Computed values

In experiments on WO3 (P21/c), the density is 7.16 g/cm³ and the cohesive energy is 2439.8 kJ/mol, or 6.3217 eV per atom (standard enthalpy of atomisation at 298 K). r²SCAN+rVV10 predicts that tetragonal WO3 (P4/ncc) has a calculated density of 7.24 g cm⁻³, a formation energy with respect to competing phases of 9 meV/atom and a cohesive energy of 6.56 eV/atom. DFT-r2SCAN predicts that tetragonal Mo-Mn-Co-Ga compound MoMnCo4Ga2 (P4/mmm) has a site magnetic moment (max.) of 3.49 μB, a saturation magnetisation μ_0M_s of 0.00 T, a magnitude of the spin polarisation P at the Fermi energy of 0.0 % and an energy advantage of parallel spin alignment over the best alternative arrangement of -15.3 meV per magnetic atom.